Simulation summary

Formula  Symmetry  Functional  Specific heat capacity at 300 K [J/g·K]
In3AlN4  Cm  r2SCAN meta-GGA  0.349